Computed values

Calculations on V_Y-Ca_Y in bixbyite yttrium oxide with HSE06 (remark: Ca_Y–v_Y(+2) can rearrange into a lower defect; the host may rearrange around Ca_Y–v_Y(+2); the host may rearrange around Ca_Y(+1); the host may rearrange around v_Y(+2); a lower state of v_Y(+2) may be missing) yield a pair binding energy for Fermi level at the host's own trapped hole's level (positive means attraction) of 0.21 eV.
Calculations on Fe₂CoMn₃ intermetallic (P2/m, #10) (at 12 GPa) with BLYP yield an electronic density of states near the Fermi level (within about 0.4 eV) of 1.249 states/eV per atom and a maximum atom-resolved spin moment of 1.014 μ_B.
With r2SCAN+U+rVV10, we obtain for the cesium rubidium titanium chloride Cs₂RbTiCl₆ (C2/m, #12) a net spin moment of 0.10 μB per atom.
With r2SCAN+U shifted to the HSE06 gap, we obtain for the calcium lanthanum iron oxide CaLa₂FeO₆ (C2/m, #12) a refractive index for 589 nm light polarised at an angle of 49° to the a-axis of 2.15, a principal refractive index at 589 nm approximately along b* of 2.39 and a refractive index n for 589 nm light polarised at 18° to the c axis of 2.48.